Computed values

Compound & Symmetry & Theory & Result \\
\hline
TlOsO$_3$ & #148 & r2SCAN+rVV10 & volume of the conventional unit cell (hexagonal axes, Z = 6) 487.8 Å³ \\
HoMnCu$_4$P$_3$ & #62 & r2SCAN meta-GGA & unit cell volume (36 atoms) 510.1 Å³ \\
LaPrCu$_2$O$_2$S$_2$ & #99 & r2SCAN meta-GGA & unit-cell volume (Z = 1) 134.1 Å³; volume per atom 16.76 Å³ \\
AcPd$_3$ & #221 & r2SCAN meta-GGA & cell volume V (4 atoms) 78.80 Å³ \\